Calculated properties

Within DFT (r2SCAN), YRhTiO5 [Cmc21] is found to have a magnetic moment of 0.00 μB per formula unit. Fe2Co2Ga [R-3m] was studied in DFT (r2SCAN), where its magnetic moment equals 8.73 μB per formula unit. CsBi2VO6 [P-1] was studied in r2SCAN+rVV10, where its magnetic moment equals 0.00 μB per formula unit. Rh3Te4 [C2/m] was studied in DFT (r2SCAN), where its magnetic moment equals 0.00 μB per formula unit. Zr2Sb2O7 [C2/c] was studied in DFT (r2SCAN), where its magnetic moment equals 0.00 μB per formula unit. Within DFT (r2SCAN), Gd2CuAgGe2 [Pmn21] is found to have a magnetic moment of 0.00 μB per formula unit. Cd2EuSb2 [P-3m1] was studied in DFT (r2SCAN), where its magnetic moment equals 6.97 μB per formula unit. La3AgO6 [P2/m] was studied in r2SCANh, where its magnetic moment equals 0.00 μB per formula unit.